crystal  symmetry  case  functional  result
MgAlO(PO4)  P2_1/c, monoclinic  temperature: 300 K  DFT-r2SCAN  size of cubic forces relative to harmonic forces in per cent for classical thermal motion 13; percentage contribution of four-phonon processes to the scattering of heat-carrying phonons 9; wave-like tunneling share of κL in percent 6
arsenopyrite-type RhSb2  -  temperature: 300 K  DFT-r2SCAN  size of cubic forces relative to harmonic forces in per cent for classical thermal motion 15; percentage contribution of four-phonon processes to the scattering of heat-carrying phonons 5; wave-like tunneling share of κL in percent 1
CrSnRuO6  P4_2nm, tetragonal  temperature: 600 K  r2SCAN+U  size of cubic forces relative to harmonic forces in per cent for classical thermal motion 21; percentage contribution of four-phonon processes to the scattering of heat-carrying phonons 5; wave-like tunneling share of κL in percent 5
Ba4La2RuSbO12  C2/m  at 300 K  DFT-r2SCAN  size of cubic forces relative to harmonic forces in per cent for classical thermal motion 15; percentage contribution of four-phonon processes to the scattering of heat-carrying phonons 20; wave-like tunneling share of κL in percent 31
Cu3Au-type MnPt3  -  temperature: 300 K  DFT-r2SCAN  size of cubic forces relative to harmonic forces in per cent for classical thermal motion 15; percentage contribution of four-phonon processes to the scattering of heat-carrying phonons 6; wave-like tunneling share of κL in percent 2
Rh2(SO4)3  R-3, rhombohedral  temperature: 300 K  DFT-r2SCAN  size of cubic forces relative to harmonic forces in per cent for classical thermal motion 14
AgAuS2  C2/m  at 300 K  r2SCAN+rVV10  size of cubic forces relative to harmonic forces in per cent for classical thermal motion 20; percentage contribution of four-phonon processes to the scattering of heat-carrying phonons 29; wave-like tunneling share of κL in percent 2
NaBa3SbO6  R-3c  at 300 K  DFT-r2SCAN  size of cubic forces relative to harmonic forces in per cent for classical thermal motion 17; percentage contribution of four-phonon processes to the scattering of heat-carrying phonons 6; wave-like tunneling share of κL in percent 7
KBaFeO3  Cmce  at 300 K  r2SCAN+U  size of cubic forces relative to harmonic forces in per cent for classical thermal motion 21; percentage contribution of four-phonon processes to the scattering of heat-carrying phonons 26; wave-like tunneling share of κL in percent 36
LaFe2SnO6  P1, triclinic  temperature: 600 K  r2SCAN+U  size of cubic forces relative to harmonic forces in per cent for classical thermal motion 23; percentage contribution of four-phonon processes to the scattering of heat-carrying phonons 10; wave-like tunneling share of κL in percent 23
θ-TaN  P-6m2  at 600 K  DFT-r2SCAN  size of cubic forces relative to harmonic forces in per cent for classical thermal motion 12; percentage contribution of four-phonon processes to the scattering of heat-carrying phonons 33; wave-like tunneling share of κL in percent 0.00
Zn2NiSeO6  C2/c, monoclinic  temperature: 300 K  r2SCAN+U  size of cubic forces relative to harmonic forces in per cent for classical thermal motion 14; percentage contribution of four-phonon processes to the scattering of heat-carrying phonons 5; wave-like tunneling share of κL in percent 3